First-principles data

We ran r²SCAN+rVV10 on Al (110) on a BaSiN2 (010) substrate and found that its shortest interfacial contact distance is 2.09 Å and its interface dipole potential is 4.35 eV.
When tetragonal InCs4Cl5 (I4, No. 79) is calculated with r²SCAN+rVV10 shifted to the HSE06 gap, the optical absorption edge at 1 μm⁻¹ (direct transitions only) is 4.43 eV, the calculated absorption onset energy minus bandgap is 0.04 eV, the optical absorption edge at 10 μm⁻¹ (direct transitions only) is 4.43 eV, the α_direct at λ = 589 nm is 0.00 per μm and the theoretical maximum power conversion efficiency of a 0.5 μm thick solar cell from direct absorption is 0.0 %.
We ran DFT (r2SCAN) on hexagonal Au2LaGe (P63/mmc, No. 194) and found that its plasma frequency ω_p is 4.44 eV, its √⟨v_F²⟩ is 5.70 ×10⁵ m/s, its ρ_0λ product is 15.5 ×10⁻¹⁶ Ω m², its ω_p,min is 2.97 eV, its Drude plasma energy (maximum over directions) is 5.02 eV and its ρλ along the most favorable axis is 12.5 ×10⁻¹⁶ Ω m².
We ran WC on CrB-type zirconium monosilicide and found that its density of electronic states g(E) within roughly 0.2 eV on either side of the Fermi level is 0.288 states/eV per atom and its avg. Fermi velocity v_F is 4.850 10⁵ m/s.
When orthorhombic CuDyPbSe3 (Pnma, No. 62) is calculated with r²SCAN shifted to the HSE06 gap, the refractive index n_a at 589 nm is 3.47, the real part of the refractive index for E ∥ b at 589 nm is 3.68 and the n_c(589 nm) is 3.45.
When tetragonal AlAgGeO4 (I-4, No. 82) (at 300 K) is calculated with DFT (r2SCAN), the κ_L along a in a single 100 nm grain is 2.3 W m⁻¹ K⁻¹, the b-axis lattice thermal conductivity of a single 100 nm grain is 2.3 W m⁻¹ K⁻¹ and the lattice thermal conductivity along the c axis within a single 100 nm grain is 1.9 W m⁻¹ K⁻¹.
When the orthorhombic CoLuC2(111) surface (Amm2, No. 38) (top layer C, then C and Lu and, on the other side, top layer Co, then Lu) is calculated with DFT (r2SCAN), the surface energy γ̄ (mean of top and bottom surfaces) is 1.80 J/m^2 and the average isotropic surface stress (positive = tensile) is 0.5 N/m.
When triclinic SnMn2BiO6 (P1, No. 1) is calculated with r²SCAN+U, the E_hull is 84 meV per atom, the density is 7.03 g/cm3 and the E_form (SOC) is -1.736 eV/atom.
When the Sc(2p) photoemission peak of orthorhombic scandium(III) selenide (Fddd, No. 70) (reference: scandium, in space group 194) is calculated with DFT (r2SCAN), the binding energy below the valence band edge is 399.69 eV, the ΔBE is 1.39 eV, the initial-state CLS is 0.33 eV and the BE shift due to core-hole screening is 1.06 eV.
We ran DFT (r2SCAN) on monoclinic Zn2AuAg2Cu2 (C2/m, No. 12) and found that its Cu–Zn nearest-neighbor distance is 2.55 Å, its Ag–Zn nearest-neighbor distance is 2.66 Å and its Au–Zn nearest-neighbor distance is 2.71 Å.
When tetragonal Ni2NbTi2 (P4/mbm, No. 127) is calculated with DFT (r2SCAN), the R at λ = 450 nm is 56 %, the R at λ = 550 nm is 56 %, the R at λ = 633 nm is 59 % and the R at λ = 650 nm is 58 %.
We ran PBEsol+DMFT on tetragonal ZnRhLa2C (P4/mmm, No. 123) and found that its largest long-lived d-shell local moment in the paramagnetic state is 0.054 Bohr magnetons, its highest instantaneous on-site magnetic moment of the d electrons is 1.274 Bohr magnetons and its quasiparticle mass enhancement is 1.025.
We ran r²SCAN + spin-orbit coupling on tetragonal Ni14CrSi (P4/mmm, No. 123) and found that its spin-only saturation magnetization μ₀M_s is 0.33 T.
When tetragonal ordered Hf3In0.5Al0.5 (P4/mmm, No. 123) is calculated with DFT (r2SCAN), the wavelength of the reflectance dip is 700 nm and the dip reflectivity R_dip is 57 %.
When orthorhombic Au6Mg5Sc (Immm, No. 71) is calculated with DFT (r2SCAN), the DOS at the Fermi level (SOC included) is 0.35 per eV per atom.
When TlBa2YCu2O7 (P4/mmm) is calculated with r²SCAN+U, the Tl 6s PDOS per atom integrated over occupied states is 1.0, the mean energy of the filled thallium 6s states measured from the valence band edge is -5.13 eV, the Tl 6p PDOS per atom integrated over occupied states is 0.8, the mean energy of the filled thallium 6p states measured from the valence band edge is -2.22 eV, the Ba 5p PDOS per atom integrated over occupied states is 5.9 and the mean energy of the filled barium 5p states measured from the valence band edge is -10.71 eV.